Calculated properties

Compound & Symmetry & Functional & Vibrational free energy (50 K) [meV/atom] & Vibrational free energy (100 K) [meV/atom] & Vibrational free energy (200 K) [meV/atom] & Vibrational free energy (298 K) [meV/atom] & Vibrational free energy (600 K) [meV/atom] & Vibrational free energy (1000 K) [meV/atom] \\
\hline
orthorhombic CsCaI$_{3}$ & Pnma, No. 62 & r2SCAN+rVV10 & 11 & -1 & -40 & -91 & -293 & -621 \\